First-principles data

Fe₅CoGaGe (P4/mmm); r²SCAN with spin-orbit coupling in second variation; r2SCAN m_orb at the site with the largest local moment: 0.049 μB